BaB2H6 [R3m] / r²SCAN+rVV10 / enthalpy of formation: -0.45 eV per atom